Simulation summary

We ran r2SCAN+rVV10 on monoclinic Sn3Te2S2 (space group No. 12) and found that its enthalpy of formation is -0.33 eV per atom.

We ran TM on monoclinic NaCu2Ag3Cl6 (space group No. 5) (remark: doubtful: it includes the strain energy of another functional's geometry) and found that its enthalpy of formation is -0.57 eV per atom.

We ran DFT (r2SCAN) on monoclinic Mn5Al2Si3 (space group No. 4) and found that its enthalpy of formation is -0.28 eV per atom.

When Li2Zn(CO3)2 (space group R-3) is calculated with DFT (r2SCAN), the enthalpy of formation is -1.80 eV per atom.

We ran optB86b-vdW on HfCo5 (space group F-43m) and found that its enthalpy of formation is -0.17 eV per atom.

When Ir (space group P63/mmc) is calculated with DFT (r2SCAN), the enthalpy of formation is 0.04 eV per atom.

When monoclinic HfSnSe2Te2 (space group No. 12) is calculated with mBEEF (remark: doubtful: it includes the strain energy of another functional's geometry), the enthalpy of formation is -0.62 eV per atom.

We ran DFT (r2SCAN) on YScIn2 (space group Pmmm) and found that its enthalpy of formation is -0.57 eV per atom.

When hexagonal SrSb (space group No. 194) is calculated with TM, the enthalpy of formation is -0.96 eV per atom.

We ran r2SCAN+rVV10 on orthorhombic Ce2SeS2 (space group No. 71) and found that its enthalpy of formation is -2.26 eV per atom.

We ran r2SCAN+rVV10 on tetragonal KTcP (space group No. 129) and found that its enthalpy of formation is -0.46 eV per atom.

We ran DFT (PBEsol) on hexagonal Ti3GeN2 (space group No. 194) and found that its enthalpy of formation is -1.53 eV per atom.